Calculated properties

compound, space group, system, functional, 50% quantile of the κL-weighted phonon frequency distribution [cm⁻¹], 90% quantile of the κL-weighted phonon frequency distribution [cm⁻¹]
CuIn5S8, C2, absolute temperature 600 K, r²SCAN, 32, 61
stillwellite-type barium borophosphate, -, absolute temperature 300 K, r²SCAN, 60, 605
N4SiSnZn2, I-4, absolute temperature 600 K, r²SCAN, 76, 119
CaRh2O4, Fd-3m, at 600 K, r²SCAN, 74, 224
O4PbRb4, P-1, absolute temperature 300 K, r²SCAN, 26, 87
Ba3Sb2 (tribarium diantimonide), P-3m1, absolute temperature 300 K, r²SCAN+rVV10, 30, 80
Y2Cl3 (yttrium sesquichloride), C2/m, absolute temperature 600 K, r²SCAN+rVV10, 57, 125
VIrGe, F-43m, at 600 K, r²SCAN, 73, 155
GaO6Sc3, Cmc21, absolute temperature 300 K, r²SCAN, 84, 231
YTa7O19 (yttrium heptatantalate), P-6c2, absolute temperature 300 K, r²SCAN, 44, 212
BaWO4, P21/c, at 600 K, r²SCAN, 44, 379
V(PO4)F, C2/c, at 600 K, r²SCAN+U, 86, 360
CuPt7, Fm-3m, absolute temperature 300 K, r²SCAN, 67, 141
SrI2-type europium(II) iodide, -, absolute temperature 300 K, r²SCAN+rVV10, 23, 73
MnP2O6 (manganese(II) metaphosphate), C2/c, absolute temperature 600 K, r²SCAN+U, 138, 927
NaO3RbTi, C2/c, absolute temperature 600 K, r²SCAN, 95, 512